| Crystal | Space group | Method | 11 component of the elastic stiffness tensor in Voigt notation [GPa] | 12 component of the elastic stiffness tensor in Voigt notation [GPa] | 13 component of the elastic stiffness tensor in Voigt notation [GPa] | 22 component of the elastic stiffness tensor in Voigt notation [GPa] | 23 component of the elastic stiffness tensor in Voigt notation [GPa] | 33 component of the elastic stiffness tensor in Voigt notation [GPa] |
|---|---|---|---|---|---|---|---|---|
| Mg14ZnCrO16 | Pmmm | r2SCAN+U | 289 | 109 | 113 | 311 | 95.0 | 278 |